First-principles data

formula & space group & functional & mean Bader charge on carbon atoms [e] & mean Bader charge on hydrogen atoms [e] & mean Bader charge on oxygen atoms [e] & mean Bader charge on nitrogen atoms [e] & mean Bader charge on selenium atoms [e] \\
\hline
C$_{13}$H$_9$N$_3$O$_4$Se & #2 & r2SCAN+rVV10 & 0.22 & 0.16 & -0.86 & -0.67 & 1.12 \\